First-principles data

We ran r2SCAN meta-GGA on TiGe (Cmcm) and found that its cell volume V is 127.9 Å³ and its number of formula units Z is 4.
When cubic YNiSb (F-43m) is calculated with HSEsol, the unit cell volume (Z = 4) is 244.9 Å³.
When monoclinic HfTiS4 (P2_1) is calculated with DFT (PBEsol), the cell volume V is 218.9 Å³, the number of formula units Z is 2 and the volume per atom is 18.24 Å³.
When trigonal LaPtAsO6 (P312) is calculated with HISS, the unit cell volume (Z = 1) is 114.2 Å³.
We ran r2SCAN meta-GGA on Zr3O3N2 (Cmc21) and found that its volume of the conventional unit cell (32 atoms) is 459.8 Å³.
When monoclinic CdBe2Se2S (Cc) is calculated with DFT (PBEsol), the volume of the conventional unit cell is 455.1 Å³ and the number of atoms in the cell is 24.
We ran DFT-LDA on cubic BeF2 (Fm-3m) and found that its unit-cell volume is 89.38 Å³ and its number of atoms in the cell is 12.
When orthorhombic Ga2GeO4F2 (Pnma) is calculated with r2SCAN meta-GGA, the unit-cell volume is 393.1 Å³ and the number of atoms in the cell is 36.
When monoclinic ordered Cs0.5K0.5InO (Cm) is calculated with DFT-LDA, the conventional cell volume is 287.9 Å³ and the number of atoms in the cell is 12.
We ran r2SCAN+rVV10 on rhombohedral As2TeI (R-3m) and found that its unit-cell volume (hexagonal axes, Z = 6) is 714.5 Å³.
When monoclinic Zr2TiSi3O12 (P2) is calculated with rigid-ion Morse (force field), the unit-cell volume is 281.5 Å³ and the number of formula units Z is 1.
We ran DFT (PBEsol) on rhombohedral PtGe4S2Se3 (R3m) and found that its unit-cell volume (hexagonal axes, 30 atoms) is 579.4 Å³.